{"formula": "Sc2YO4", "sg": "Cmcm, #63", "xc": "r2SCAN", "reflection dip wavelength λ_dip [nm]": 460, "dip reflectance [%]": 4}